{"compound": "Sn2AsTe", "space_group": "R-3m", "method": "r²SCAN+rVV10", "bulk modulus [GPa]": 59}
{"compound": "InZnZrOx glass (In:Zn:Zr = 48:26:26)", "method": "r²SCAN+rVV10", "remark": "a learned potential made the glass", "Cahill-Pohl minimum thermal conductivity at 300 K [W/(m K)]": 0.93, "Cahill-Pohl minimum thermal conductivity at high temperature [W/(m K)]": 1.0, "longitudinal speed of sound [km/s]": 5.27, "transverse speed of sound [km/s]": 2.58}
{"compound": "SrCuAs", "space_group": "I41md", "method": "DFT (r2SCAN)", "nearest neighbours (Cu–As) [Å]": 2.45, "nearest neighbours (Sr–Cu) [Å]": 3.23}
{"compound": "silicon dichloride (SiCl2)", "space_group": "Pnma", "method": "r²SCAN+rVV10", "energy above hull [meV/atom]": 75, "cohesive energy [eV/atom]": 3.66, "density [g/cm³]": 2.02}
{"compound": "KV4O8", "space_group": "C2/m", "method": "r²SCAN+U", "other spins edge below the valence band top [eV]": 2.07, "other spins edge above the conduction band bottom [eV]": 0.94}
{"compound": "CaPd2Zn4", "space_group": "P42/mnm", "method": "DFT (r2SCAN)", "plasma frequency [eV]": 6.25, "rms Fermi velocity [×10⁵ m/s]": 9.31, "resistivity times mean free path [×10⁻¹⁶ Ω m²]": 12.1, "lowest plasma frequency [eV]": 5.64, "highest plasma frequency [eV]": 7.32, "resistivity times mean free path along best axis [×10⁻¹⁶ Ω m²]": 8.79}
{"compound": "La3Y5S8", "space_group": "R-3m", "method": "DFT (r2SCAN)", "bulk modulus [GPa]": 93}
{"compound": "Mg2PdAl6", "space_group": "P-3m1", "method": "DFT (r2SCAN)", "states at the Fermi level [per eV per atom]": 0.31}